Simulation summary

CdHfN2 in R-3m, rhombohedral; SOGGA; volume of the conventional unit cell (hexagonal axes): 174.8 Å³; number of atoms in the cell: 12
Zr3S2Se4 in P3m1, trigonal; LDA; volume of the conventional unit cell (9 atoms): 205.4 Å³; volume per atom: 22.82 Å³
Zn3Al2O6 in R3m, rhombohedral; r2SCAN+rVV10; volume of the conventional unit cell (hexagonal axes, 33 atoms): 342.2 Å³
Sr4Ca4Si3Ge in I4mm, tetragonal; SevenNet-l3i5 (machine-learned potential); volume of the conventional unit cell (24 atoms): 760.3 Å³
L12 TiNi3; TPSS; volume of the conventional unit cell (4 atoms): 45.57 Å³
GdMgPtPb in F-43m, cubic; r2SCAN+rVV10; volume of the conventional unit cell: 343.7 Å³; number of formula units Z: 4; volume per atom: 21.48 Å³
CoPd2Ni4 in R3m, rhombohedral; PBEsol; volume of the conventional unit cell (hexagonal axes, 21 atoms): 247.5 Å³
In3V3N8 in P-6, hexagonal; PET-OMat-S+D3(BJ) (machine-learned potential); volume of the conventional unit cell: 207.2 Å³; number of atoms in the cell: 14; volume per atom: 14.80 Å³
SrAl2O4 in P21; r2SCAN; volume of the conventional unit cell: 383.3 Å³; number of atoms in the cell: 28
LiPaVS4 in Imma, orthorhombic; r2SCAN; volume of the conventional unit cell: 597.2 Å³; number of atoms in the cell: 28; volume per atom: 21.33 Å³
Ag4Hg2Si2SeSTe6 in P1; PBEsol; volume of the conventional unit cell (16 atoms): 458.0 Å³
Nb in Im-3m, cubic; PET-MAD-S 1.6 (machine-learned potential); volume of the conventional unit cell (2 atoms): 36.45 Å³
Mg2AgGaTe4 in I-42m; AM05; volume of the conventional unit cell (16 atoms): 515.0 Å³
alpha-SnS in Pnma; r2SCAN+rVV10; volume of the conventional unit cell (Z = 4): 196.5 Å³
GeO2 in C2/c, monoclinic; LDA; volume of the conventional unit cell (Z = 8): 343.4 Å³
Ti2BN in Cmcm; r2SCAN+rVV10; volume of the conventional unit cell (16 atoms): 160.6 Å³
NiIr2 in Immm, orthorhombic; r2SCAN; volume of the conventional unit cell (Z = 2): 78.24 Å³; volume per atom: 13.04 Å³
CdMg3O4 in P3m1, trigonal; PBE; volume of the conventional unit cell: 106.5 Å³; number of formula units Z: 1
Sr2ZrTiO6 in Fm-3m, cubic; rigid-ion Morse (force field); volume of the conventional unit cell: 525.8 Å³; number of formula units Z: 4
B2 CoAl in Pm-3m, cubic; r2SCAN; volume of the conventional unit cell (2 atoms): 22.50 Å³
BaTiO2S in P4/mmm, tetragonal; r2SCAN; volume of the conventional unit cell (Z = 1): 80.85 Å³; volume per atom: 16.17 Å³
Tl2WO4 in I4/mmm, tetragonal; r2SCAN; volume of the conventional unit cell: 231.3 Å³; number of atoms in the cell: 14
In2Ga2Sb3As in P4mm, tetragonal; r2SCAN; volume of the conventional unit cell (8 atoms): 203.8 Å³
PtRh2O5 in C2/c, monoclinic; HSE06; volume of the conventional unit cell (Z = 4): 344.3 Å³